Computed values

The (100) surface of BaCuSi (P4/nmm) (4.2 Å film) was studied in rev-vdW-DF2 (remark: doubtful), where its electronic DOS in a window of about ±0.2 eV centered on the Fermi energy equals 0.611 states/eV per atom.